Computed values

crystal & symmetry & method & remark & result \\
\hline
rhombohedral Mg2 Mn1 O6 Pb1 & R3 & DFT (PBEsol) & another spin order may be lower & net moment 3.0 μB/formula unit \\
hexagonal C2 Cr4 Ga1 Zn1 & P6$_3$/mmc & DFT (r2SCAN) & - & total spin moment 0.60 μB/formula unit \\
Li3CrH6 & C2/m & vdW-DF2 & another spin order may be lower & net magnetic moment 3.0 μB/formula unit \\
tetragonal Al2 Ce1 Zn2 & I4/mmm & DFT (PBEsol) & other calculations of this phase find no net moment & magnetic moment 0.7 μB/formula unit \\